{"compound": "TiRhAl", "space_group": "P6_3/mmc", "method": "r²SCAN", "cell volume [Å³]": 88.08, "number of formula units Z": 2}
{"compound": "Dion–Jacobson layered perovskite CsLaNb2O7", "method": "PET-MAD-S 1.6 (machine-learned potential)", "unit-cell volume [Å³]": 172.2, "number of atoms in the cell": 11, "volume per atom [Å³]": 15.66}
{"compound": "Hf2ZnN", "space_group": "P6_3/mmc", "method": "r²SCAN", "volume of the unit cell (8 atoms) [Å³]": 124.2}
{"compound": "BaW2O6", "space_group": "C2/m", "method": "GGA-PBEsol", "cell volume V (18 atoms) [Å³]": 268.3}
{"compound": "Gd2Os", "space_group": "Pnma", "method": "r²SCAN+rVV10", "volume of the conventional unit cell [Å³]": 286.8, "number of formula units Z": 4}
{"compound": "layered hexagonal AlN", "method": "GGA-PBE", "cell volume [Å³]": 39.81, "number of formula units Z": 2}
{"compound": "Al4NbC5", "space_group": "I4/m", "method": "GGA-PBEsol", "cell volume (20 atoms) [Å³]": 198.9, "volume per atom [Å³]": 9.945}
{"compound": "PtNiSi", "space_group": "F-43m", "method": "MACE-MPA-0 (machine-learned potential)", "volume of the conventional unit cell [Å³]": 177.5, "number of atoms in the cell": 12}
{"compound": "In2AlP2Sb", "space_group": "I-4m2", "method": "PET-OMAD-S (machine-learned potential)", "conventional cell volume (12 atoms) [Å³]": 314.6, "volume per atom [Å³]": 26.21}
{"compound": "hexagonal Gd2O3", "space_group": "P-3m1", "method": "r²SCAN", "unit cell volume [Å³]": 70.98, "number of atoms in the cell": 5, "volume per atom [Å³]": 14.20}
{"compound": "LaScOSe2", "space_group": "P4/nmm", "method": "vdW-DF2", "unit cell volume (Z = 2) [Å³]": 243.0}
{"compound": "LaZr3", "space_group": "Pmm2", "method": "MACE-MPA-0 (machine-learned potential)", "unit cell volume (Z = 1) [Å³]": 101.8, "volume per atom [Å³]": 25.44}
{"compound": "Nb3WAl2B2", "space_group": "P3m1", "method": "PET-OMat-S (machine-learned potential)", "volume of the conventional unit cell [Å³]": 120.2, "number of atoms in the cell": 8, "volume per atom [Å³]": 15.02}
{"compound": "MnTiF6", "space_group": "P-1", "method": "GGA-PBEsol", "unit cell volume (8 atoms) [Å³]": 116.3}
{"compound": "MnFe2TiO6", "space_group": "Pna2_1", "method": "r²SCAN+U", "conventional cell volume [Å³]": 450.8, "number of atoms in the cell": 40}
{"compound": "TiMoSi", "space_group": "F-43m", "method": "WC", "unit cell volume [Å³]": 207.2, "number of atoms in the cell": 12}
{"compound": "Ga6P4AsSb", "space_group": "Cm", "method": "GFN1-xTB (tight binding)", "volume of the unit cell [Å³]": 568.2, "number of formula units Z": 2}
{"compound": "Gd2MoO6", "space_group": "C2/c", "method": "r²SCAN", "cell volume V (Z = 8) [Å³]": 952.6, "volume per atom [Å³]": 13.23}
{"compound": "V7Pd", "space_group": "I4/mmm", "method": "r²SCAN", "unit cell volume (Z = 2) [Å³]": 213.6, "volume per atom [Å³]": 13.35}
{"compound": "Sr2FeWSe6", "space_group": "Fm-3m", "method": "PET-OMat-S (machine-learned potential)", "cell volume V (Z = 4) [Å³]": 1003}
{"compound": "Pt2Mo-type VNi2", "space_group": "Immm", "method": "LDA", "volume of the conventional unit cell (6 atoms) [Å³]": 63.98}
{"compound": "SrFe2Se4", "space_group": "I4/m", "method": "r²SCAN", "cell volume V [Å³]": 347.0, "number of atoms in the cell": 14}
{"compound": "CaGaPb", "space_group": "P63/mmc", "method": "SevenNet-l3i5 (machine-learned potential)", "volume of the unit cell (12 atoms) [Å³]": 328.8, "volume per atom [Å³]": 27.40}
{"compound": "CaTlSeCl", "space_group": "R3m", "method": "rVV10", "unit cell volume (hexagonal axes) [Å³]": 358.3, "number of formula units Z": 3, "volume per atom [Å³]": 29.86}